DFT results

At the HSE06 with spin–orbit coupling level, free holes in monoclinic SnCdCu<sub>2</sub>Se<sub>2</sub>S<sub>2</sub> [No. 5] shows a Seebeck coefficient at 600 K (doping 1e+18 per cm³) of 645 μV/K, a Seebeck coefficient at 600 K (doping 1e+19 per cm³) of 448 μV/K, a Seebeck coefficient at 600 K (doping 1e+20 per cm³) of 260 μV/K and a Seebeck coefficient at 600 K (doping 1e+21 per cm³) of 108 μV/K. According to r²SCAN with spin–orbit coupling, holes in CdSeO4·H2O [P21/c] has a Seebeck coefficient at 600 K (doping 1e+18 per cm³) of 726 μV/K, a Seebeck coefficient at 600 K (doping 1e+19 per cm³) of 528 μV/K, a Seebeck coefficient at 600 K (doping 1e+20 per cm³) of 331 μV/K and a Seebeck coefficient at 600 K (doping 1e+21 per cm³) of 144 μV/K. At the r²SCAN with spin–orbit coupling level, electrons as charge carriers in monoclinic InZnAgSe<sub>3</sub> [No. 8] (remark: The undoped crystal's own electrons and holes change the coefficient by 10 μV/K or more up to 10¹⁸ per cm³ at 600 K and up to 10¹⁸ at 900 K, and the second set's often at heavier doping and lower temperature too. Those values hang on the gap, and on giving electrons and holes the same relaxation time. r2SCAN usually makes a gap too narrow. HSE06 gives these bands a gap of 0.93 eV) shows a Seebeck coefficient at 600 K (doping 1e+18 per cm³) of -254 μV/K and a Seebeck coefficient at 600 K (doping 1e+19 per cm³) of -120 μV/K. At the r²SCAN with spin–orbit coupling level, electrons as charge carriers in orthorhombic Zr<sub>3</sub>O<sub>3</sub>N<sub>2</sub> [No. 63] shows a Seebeck coefficient at 600 K (doping 1e+18 per cm³) of -666 μV/K, a Seebeck coefficient at 600 K (doping 1e+19 per cm³) of -468 μV/K, a Seebeck coefficient at 600 K (doping 1e+20 per cm³) of -274 μV/K and a Seebeck coefficient at 600 K (doping 1e+21 per cm³) of -105 μV/K. According to HSE06 with spin–orbit coupling, electrons as charge carriers in stannite-type copper zinc silicon sulfide has a Seebeck coefficient at 600 K (doping 1e+18 per cm³) of -409 μV/K, a Seebeck coefficient at 600 K (doping 1e+19 per cm³) of -220 μV/K and a Seebeck coefficient at 600 K (doping 1e+20 per cm³) of -96 μV/K. According to r²SCAN with spin–orbit coupling, electrons as charge carriers in triclinic sodium lanthanum sulfate [No. 2] (remark: The electrons are so heavy that they may hop rather than move in bands, which the calculation assumes) has a Seebeck coefficient at 600 K (doping 1e+18 per cm³) of -899 μV/K, a Seebeck coefficient at 600 K (doping 1e+19 per cm³) of -700 μV/K, a Seebeck coefficient at 600 K (doping 1e+20 per cm³) of -502 μV/K and a Seebeck coefficient at 600 K (doping 1e+21 per cm³) of -302 μV/K. According to r²SCAN with spin–orbit coupling, holes in grumiplucite (Bi2HgS4) [C2/m] (remark: The undoped crystal's own electrons and holes change the coefficient by 10 μV/K or more up to 10¹⁸ per cm³ at 900 K, and the second set's often at heavier doping and lower temperature too. Those values hang on the gap, and on giving electrons and holes the same relaxation time. r2SCAN usually makes a gap too narrow. HSE06 gives these bands a gap of 1.35 eV) has a Seebeck coefficient at 600 K (doping 1e+18 per cm³) of 630 μV/K, a Seebeck coefficient at 600 K (doping 1e+19 per cm³) of 435 μV/K, a Seebeck coefficient at 600 K (doping 1e+20 per cm³) of 258 μV/K and a Seebeck coefficient at 600 K (doping 1e+21 per cm³) of 139 μV/K. According to r²SCAN with spin–orbit coupling, free holes in low-pressure magnesium boron nitride has a Seebeck coefficient at 600 K (doping 1e+18 per cm³) of 786 μV/K, a Seebeck coefficient at 600 K (doping 1e+19 per cm³) of 588 μV/K, a Seebeck coefficient at 600 K (doping 1e+20 per cm³) of 389 μV/K and a Seebeck coefficient at 600 K (doping 1e+21 per cm³) of 193 μV/K. According to HSE06 with spin–orbit coupling, electrons in Bi2SeS2 [Immm] has a Seebeck coefficient at 600 K (doping 1e+18 per cm³) of -325 μV/K, a Seebeck coefficient at 600 K (doping 1e+19 per cm³) of -300 μV/K, a Seebeck coefficient at 600 K (doping 1e+20 per cm³) of -145 μV/K and a Seebeck coefficient at 600 K (doping 1e+21 per cm³) of -52 μV/K. According to r²SCAN with spin–orbit coupling, free holes in dmitryivanovite (monocalcium aluminate) (remark: The holes are so heavy that they may hop rather than move in bands, which the calculation assumes) has a Seebeck coefficient at 600 K (doping 1e+18 per cm³) of 838 μV/K, a Seebeck coefficient at 600 K (doping 1e+19 per cm³) of 640 μV/K, a Seebeck coefficient at 600 K (doping 1e+20 per cm³) of 442 μV/K and a Seebeck coefficient at 600 K (doping 1e+21 per cm³) of 245 μV/K. According to HSE06 with spin–orbit coupling, holes in CaMg2N2 [P-3m1] has a Seebeck coefficient at 600 K (doping 1e+18 per cm³) of 711 μV/K, a Seebeck coefficient at 600 K (doping 1e+19 per cm³) of 513 μV/K, a Seebeck coefficient at 600 K (doping 1e+20 per cm³) of 324 μV/K and a Seebeck coefficient at 600 K (doping 1e+21 per cm³) of 166 μV/K. According to HSE06 with spin–orbit coupling, electrons as charge carriers in monoclinic BaSiAs<sub>2</sub>O<sub>8</sub> [No. 12] has a Seebeck coefficient at 600 K (doping 1e+18 per cm³) of -486 μV/K, a Seebeck coefficient at 600 K (doping 1e+19 per cm³) of -291 μV/K and a Seebeck coefficient at 600 K (doping 1e+20 per cm³) of -119 μV/K. At the HSE06 with spin–orbit coupling level, electrons as charge carriers in orthorhombic ordered Mg<sub>0.75</sub>Hg<sub>0.25</sub>O [No. 65] shows a Seebeck coefficient at 600 K (doping 1e+18 per cm³) of -417 μV/K, a Seebeck coefficient at 600 K (doping 1e+19 per cm³) of -226 μV/K and a Seebeck coefficient at 600 K (doping 1e+20 per cm³) of -78 μV/K. According to HSE06 with spin–orbit coupling, electrons as charge carriers in tetragonal PdNaPS<sub>4</sub> [No. 140] has a Seebeck coefficient at 600 K (doping 1e+18 per cm³) of -638 μV/K, a Seebeck coefficient at 600 K (doping 1e+19 per cm³) of -440 μV/K, a Seebeck coefficient at 600 K (doping 1e+20 per cm³) of -248 μV/K and a Seebeck coefficient at 600 K (doping 1e+21 per cm³) of -83 μV/K. According to HSE06 with spin–orbit coupling, electrons as charge carriers in triclinic magnesium pyrosulfate [No. 2] has a Seebeck coefficient at 600 K (doping 1e+18 per cm³) of -518 μV/K, a Seebeck coefficient at 600 K (doping 1e+19 per cm³) of -321 μV/K and a Seebeck coefficient at 600 K (doping 1e+20 per cm³) of -142 μV/K. According to HSE06 with spin–orbit coupling, electrons in α-Zn2V2O7 [C2/c] has a Seebeck coefficient at 600 K (doping 1e+18 per cm³) of -751 μV/K, a Seebeck coefficient at 600 K (doping 1e+19 per cm³) of -553 μV/K, a Seebeck coefficient at 600 K (doping 1e+20 per cm³) of -354 μV/K and a Seebeck coefficient at 600 K (doping 1e+21 per cm³) of -154 μV/K.